Computed values

## Ti2VRu in P4/mmm
r²SCAN + SOC results
MAE per unit volume: 0.17 MJ/m³
MCA energy: 0.063 meV per magnetic atom

## Fe2C (diiron carbide) in Pnnm
r²SCAN + SOC results
MAE per unit volume: 1.45 MJ/m³
MCA energy: 0.13 meV per magnetic atom
μ₀H_a: 2.3 T
hardness parameter κ: 0.86
theoretical limit of the magnetic energy product (BH)_max: 494 kJ/m³
total spin magnetisation (μ₀M_spin): 1.58 T
experiment: Fe2C (ε): saturation moment per atom 1.15 μB

## Na2Ca2IrO6 in C2/m
r²SCAN + SOC results
MAE per unit volume: 5.27 MJ/m³
MCA energy: 5.1 meV per magnetic atom

## Ca2MnSb2 in Cmc21
r²SCAN + SOC results
MAE per unit volume: 0.12 MJ/m³
MCA energy: 0.11 meV per magnetic atom

## AlAsOV in P4/nmm
r²SCAN + SOC results
MAE per unit volume: -0.15 MJ/m³
MCA energy: -0.053 meV per magnetic atom

## V-Cr-Mn compound VCr6Mn2 in C2/m
r²SCAN + SOC results
MAE per unit volume: 0.56 MJ/m³
MCA energy: 0.051 meV per magnetic atom

## manganese rhodium sulfide MnRh3S4 in P-43m
r²SCAN + SOC results
MAE per unit volume: -0.62 MJ/m³
MCA energy: -0.61 meV per magnetic atom

## manganese iron nitride Mn3FeN3 in P63/mmc
r²SCAN + SOC results
MAE per unit volume: -2.76 MJ/m³
MCA energy: -0.35 meV per magnetic atom

## Mn6C2N in P-31m
r²SCAN + SOC results
MAE per unit volume: 0.92 MJ/m³
MCA energy: 0.088 meV per magnetic atom
μ₀H_a: 1.2 T
hardness parameter κ: 0.55
theoretical limit of the magnetic energy product (BH)_max: 768 kJ/m³
total spin magnetisation (μ₀M_spin): 1.97 T

## ZrAl3-type MnPd3
r²SCAN + SOC results
MAE per unit volume: 0.43 MJ/m³
MCA energy: 0.16 meV per magnetic atom

## iron germanide Fe2Ge in P-62m
r²SCAN + SOC results
MAE per unit volume: -0.71 MJ/m³
MCA energy: -0.083 meV per magnetic atom
total spin magnetisation (μ₀M_spin): 1.38 T

## Fe4NiPt5 in P4/mmm
r²SCAN + SOC results
MAE per unit volume: 7.66 MJ/m³
MCA energy: 1.3 meV per magnetic atom
μ₀H_a: 15 T
hardness parameter κ: 2.39
theoretical limit of the magnetic energy product (BH)_max: 336 kJ/m³
total spin magnetisation (μ₀M_spin): 1.30 T

## Hf-Ti-Mn-Fe compound HfTiMnFe in P4mm
r²SCAN + SOC results
MAE per unit volume: 11.8 MJ/m³
MCA energy: 2.3 meV per magnetic atom
μ₀H_a: 58 T
hardness parameter κ: 7.47
theoretical limit of the magnetic energy product (BH)_max: 53 kJ/m³
total spin magnetisation (μ₀M_spin): 0.52 T

## radium manganese tantalum oxide Ra2MnTaO6 in I4/mmm
r²SCAN + SOC results
MAE per unit volume: 0.84 MJ/m³
MCA energy: 0.74 meV per magnetic atom

## Hf-Ta-Co compound HfTaCo2 in Cmcm
r²SCAN + SOC results
MAE per unit volume: 0.088 MJ/m³
total spin magnetisation (μ₀M_spin): 0.55 T

## C18H12Br5Fe2N6S6 in R3
r²SCAN + SOC results
MAE per unit volume: 0.025 MJ/m³
MCA energy: 0.11 meV per magnetic atom
total spin magnetisation (μ₀M_spin): 0.08 T

## MnO8SbTi2 in Cmmm
r²SCAN + SOC results
MAE per unit volume: 0.87 MJ/m³
MCA energy: 0.71 meV per magnetic atom

## V4Ru3Rh in P4/mmm
r²SCAN + SOC results
MAE per unit volume: 0.26 MJ/m³
MCA energy: 0.044 meV per magnetic atom

## Zr-Cr-Zn compound Zr2CrZn in P4/mmm
r²SCAN + SOC results
MAE per unit volume: 0.69 MJ/m³
MCA energy: 0.32 meV per magnetic atom
μ₀H_a: 6.3 T
hardness parameter κ: 3.35
theoretical limit of the magnetic energy product (BH)_max: 15 kJ/m³
total spin magnetisation (μ₀M_spin): 0.28 T

## Ta-W-Fe compound Ta3W2Fe in P4/mmm
r²SCAN + SOC results
MAE per unit volume: 2.81 MJ/m³
MCA energy: 1.7 meV per magnetic atom

## Mn-Pd-Pt compound MnPdPt2 in P4/mmm
r²SCAN + SOC results
MAE per unit volume: 6.37 MJ/m³
MCA energy: 2.4 meV per magnetic atom